DFT results

r2SCAN shifted to the HSE06 gap run on Cu₂HfTe₂S (#12) finished: long-wavelength refractive index = 3.48, electronic dielectric constant = 12.1, refractive index at 589 nm = 3.32, long-wavelength birefringence = 0.842, birefringence value (Δn) at λ = 589 nm = 0.821, energy at which direct absorption first reaches 1 per micrometre = 0.75 eV
HSE06 hybrid DFT run on β-silicon nitride (#176), Hf_Si–B_Si complex (remark: some electrons of B_Si–Hf_Si(-3) may be the host's own; shallow levels aren't counted) finished: lowest stable charge state = -3 e
r2SCAN meta-GGA run on Zr₂FeNiSb₂ (#122) finished: theoretical E_g^dir (with SOC) = 1.21 eV
r2SCAN meta-GGA run on FeCoB₂ (#11), P21/m order with 40% unlike pairs finished: D(E) averaged from about 0.4 eV below to about 0.4 eV above E_F = 0.481 states/eV per atom, spin polarization ratio near the Fermi energy = -28.17 %, largest on-site spin moment = 1.461 Bohr magnetons
r2SCAN+rVV10 run on C8H20S2Si2 (P-1) finished: G-modulus = 3.9 GPa, E-modulus = 10.1 GPa, Poisson coefficient = 0.31, density = 1.24 g/cm^3, bulk modulus under hydrostatic loading = 8.7 GPa, universal anisotropy = 4.8
DFT (PBEsol) run on TaNbAu₈ (#83) finished: E_f = -0.04 eV per atom
r2SCAN+rVV10 run on BaPt₂BiSb (#11) finished: resistivity–mean free path product along the worst axis = 44.3 ×10⁻¹⁶ Ω m²
r2SCAN+rVV10 run on Tl₂US₃ (#11) finished: electron effective mass m_e* along the b direction = 3.5 m_e, effective electron mass at 2° to the [101] direction = 4.6 m_e
r2SCAN meta-GGA run on CsLiUF8 (I-4) finished: E_f = -3.39 eV per atom
PET-MAD-S 1.6 (machine-learned potential) run on Pd3NiSn2Sb6 (R-3), +0.5% biaxial strain in the (10-10) plane finished: average volume per atom = 22.7 Å³ per atom
r2SCAN meta-GGA run on In₃Ge₂ (#10) finished: theoretical band gap E_g = 0.00 eV
r2SCAN meta-GGA run on Nb₂F₅ (#229) finished: absolute difference between majority- and minority-spin VBM energies = 1.10 eV, opposite-spin conduction band edge above the CBM = 0.91 eV
r2SCAN meta-GGA run on Y5SiSe4 (I4/m) finished: density = 5.40 g/cm^3, formation energy with respect to competing phases = 0 meV/atom, cohesive energy = 5.42 eV per atom, density of states at the Fermi energy = 0.39 per eV per atom
r2SCAN+U run on ZnMnTeO₆ (#163), at 600 K finished: phonon frequency at which cumulative κ_lat reaches 50% of the total = 75 cm^-1, phonon frequency at which cumulative κ_lat reaches 90% of the total = 334 cm^-1
r2SCAN meta-GGA run on Cr₂SiB₂ (#65) finished: orbital-resolved DOS at E_F for Cr 3d (eV⁻¹ per Cr atom) = 0.65, orbital-resolved DOS at E_F for Si 3p (eV⁻¹ per Si atom) = 0.049, orbital-resolved DOS at E_F for B 2p (eV⁻¹ per B atom) = 0.033
r2SCAN+rVV10 run on CuMg2InSe4 (Cm) finished: occupation n_3d per Cu atom = 9.8, centre of gravity of the occupied Cu 3d states with respect to the top of the valence band = -1.43 eV, occupation n_5s per In atom = 1.0, centre of gravity of the occupied In 5s states with respect to the top of the valence band = -6.89 eV, occupation n_5p per In atom = 1.6, occupation n_4p per Se atom = 5.0
HSE06 hybrid DFT run on LuAl₃C₃ (#148) finished: total magnetic moment per atom = 0.00 μ_B/atom
r2SCAN+rVV10 run on CaRhBi₂ (#129) finished: unscreened plasma frequency = 5.88 eV, √⟨v_F²⟩ = 8.73 ×10⁵ m/s, product of resistivity and mean free path = 14.8 ×10⁻¹⁶ Ω m², minimum plasma energy ħω_p = 1.73 eV, ħω_p (max) = 7.10 eV, ρ_0λ along the best axis = 10.5 ×10⁻¹⁶ Ω m²
BEEF-vdW run on Ti₂As (#139) finished: D(E) averaged from about 0.2 eV below to about 0.2 eV above E_F = 0.737 states/eV per atom
r2SCAN+U run on Ra₂GdMoO₆ (#139) finished: average electron effective mass = 0.81 m_e
r2SCAN meta-GGA run on Pt₂Sb (#36) (remark: metallic, and in good metals electrons carry most of the heat) finished: Pugh's ratio B/G = 3.46, P-wave velocity V_P = 3.91 km s⁻¹, shear sound velocity = 1.78 km s⁻¹, average sound speed v_avg = 2.01 km s⁻¹, T_Debye = 227 K, amorphous limit of the lattice thermal conductivity = 0.60 W/(m K)
r2SCAN, with independent particles run on YIrSi (#62) finished: thin-film extinction coefficient (k) at λ = 248 nm = 1.96, n (film, λ = 248 nm) = 2.23
mBEEF run on (1 1 0)-oriented HfNbMn₂ surface (#225), 6.5 Å film (remark: doubtful: it includes the strain energy of another functional's geometry) finished: E_surf = 2.26 J/m²
r2SCAN+rVV10 run on PtSi(011)/InP(110) interface (remark: this method failed a lab check: work of separation) finished: W_sep = 1.52 J/m²
r2SCAN meta-GGA run on Fe₃AuO (#63) (remark: metallic, and in good metals electrons carry most of the heat) finished: Pugh's ratio B/G = 2.82, P-wave velocity V_P = 4.83 km s⁻¹, shear sound velocity = 2.37 km s⁻¹, average sound speed v_avg = 2.66 km s⁻¹, T_Debye = 342 K, amorphous limit of the lattice thermal conductivity = 0.99 W/(m K)
DD-RSH-CAM run on SrAl₂Se₄ (#66), Li_Sr (remark: further charges may be stable) finished: acceptor ionization energy (-/0) = 0.55 eV, (-/0) CTL below the CBM = 4.22 eV
r2SCAN with HSE06 band edges run on Cu₂CdGeTe₂S₂ (#5), V_Ge finished: N_unpaired (q = +2) = 0.00, N_unpaired (q = +1) = 1, N_unpaired (q = 0) = 0.00, N_unpaired (q = -2) = 0.00
DFT-LDA run on Zr₃MoV₂Si₃ (#38) finished: D(E) averaged from about 0.4 eV below to about 0.4 eV above E_F = 0.982 states/eV per atom, spin polarization ratio near the Fermi energy = 7.92 %, largest on-site spin moment = 0.640 Bohr magnetons
DFT (PBEsol) run on AlB2-type CrB2 (P6/mmm) (remark: without LO-TO splitting) finished: highest phonon wavenumber at q = 0 (without LO–TO splitting) = 949 cm^-1
HSE06 + spin-orbit coupling run on GeIr₂Se₅ (#10) finished: intrinsic carrier conc. (T = 900 K) = 1e+17 cm^-3
r2SCAN meta-GGA run on LaY2MgO (P4/mmm) finished: 450 nm reflectance = 57 %, 550 nm reflectance = 63 %, 633 nm reflectance = 54 %, 650 nm reflectance = 53 %
r2SCAN meta-GGA run on Ca₂ZnCrN₄ (#31) finished: r2SCAN gap without SOC = 1.18 eV